First-principles data

r2SCAN meta-GGA predicts that Sc2RuGa2 (C2/m, #12) has an electronic DOS at the Fermi energy of 0.39 per eV per atom.
r2SCAN meta-GGA predicts that Ti5Rh4Ga (P4/mmm) has an electronic DOS at the Fermi energy of 1.05 per eV per atom.
r2SCAN meta-GGA gives Ba2Au3Zn2 (Cmcm, #63) an electronic DOS at the Fermi energy of 0.51 per eV per atom.
r2SCAN meta-GGA predicts that CaRuSn4 (I4/mcm, #140) has an electronic DOS at the Fermi energy of 0.30 per eV per atom.
r2SCAN meta-GGA gives Ti4GeN3 (P63/mmc, #194) an electronic DOS at the Fermi energy of 0.45 per eV per atom.
r2SCAN meta-GGA gives Y2Ir5AlB2 (P4/mbm, #127) an electronic DOS at the Fermi energy of 0.18 per eV per atom.
r2SCAN meta-GGA gives LiScPdAl (F-43m, #216) an electronic DOS at the Fermi energy of 0.74 per eV per atom.
r2SCAN meta-GGA gives ZrMnPd6 (P4/mmm) an electronic DOS at the Fermi energy of 0.61 per eV per atom.
r2SCAN meta-GGA gives Zr2Ni9Zn (P4/mmm, #123) an electronic DOS at the Fermi energy of 0.42 per eV per atom.
r2SCAN meta-GGA predicts that Y3Ru2Ir (P4/mmm, #123) has an electronic DOS at the Fermi energy of 0.50 per eV per atom.
r2SCAN+rVV10 gives ZrTe3 (Cmcm) an electronic DOS at the Fermi energy of 0.27 per eV per atom.
r2SCAN meta-GGA predicts that YZrFe2Ge2C (Cm, #8) has an electronic DOS at the Fermi energy of 0.33 per eV per atom.
r2SCAN meta-GGA predicts that CaTiIr2 (P4/mmm, #123) has an electronic DOS at the Fermi energy of 0.35 per eV per atom.
r2SCAN meta-GGA predicts that Sc2MgP2 (P4/mbm, #127) has an electronic DOS at the Fermi energy of 0.11 per eV per atom.
r2SCAN meta-GGA predicts that Sc5Ru6Al (Immm, #71) has an electronic DOS at the Fermi energy of 0.78 per eV per atom.
r2SCAN meta-GGA predicts that Sc2IrPd (P4/mmm, #123) has an electronic DOS at the Fermi energy of 0.40 per eV per atom.